Calculated properties

orthorhombic SrY₂Se₄ [Cmcm] by r²SCAN+rVV10 => cv at 298 K 0.289 J g⁻¹ K⁻¹
hexagonal Rb₆MgS₄ [P6₃mc] by r²SCAN+rVV10 => cv at 298 K 0.395 J g⁻¹ K⁻¹
PtSnS4 [P2/m] by r²SCAN+rVV10 => cv at 298 K 0.300 J g⁻¹ K⁻¹
sillimanite (Al₂SiO₅) by r2SCAN => cv at 298 K 0.757 J g⁻¹ K⁻¹
orthorhombic ordered Sn₀.₅Ge₀.₅O₂ [Cmmm] by r2SCAN => cv at 298 K 0.418 J g⁻¹ K⁻¹
tetragonal MgMn(SeO₄)₂ [I4̄m2] by r²SCAN+U => cv at 298 K 0.607 J g⁻¹ K⁻¹
hexagonal Cs₃Cr₂Cl₉ [P6₃/mmc] by r²SCAN+U+rVV10 => cv at 298 K 0.398 J g⁻¹ K⁻¹